## Na2(NO2)(NO3) (space group C2)
r²SCAN results
density: 2.28 g/cm³
energy above competing phases: 39 meV/atom
cohesive energy: 3.83 eV/atom

## rhombohedral Cu1 Se2 (space group R3̄m)
r²SCAN results
density: 5.92 g/cm³
cohesive energy: 3.09 eV/atom
states at Fermi level: 0.457 per eV per atom